Ge2LuMnNi (space group I-4m2) was studied in DFT (r2SCAN) (remark: another spin order may be lower), where its net magnetic moment equals 4.04 μB per formula unit.
Within DFT (r2SCAN), Ga6GdPt3 (space group P-6m2) (remark: the magnetic order is undecided) is found to have a net magnetic moment of 7.15 μB per formula unit.
Ba7Cl2O15Ru4 (space group R-3m) was studied in DFT (r2SCAN) (remark: the magnetic order is undecided), where its net magnetic moment equals 2.00 μB per formula unit.
Within DFT-PBE, O6RuSr2Zr (space group P4/mcc) (remark: another spin order may be lower) is found to have a net magnetic moment of 2.0 μB per formula unit.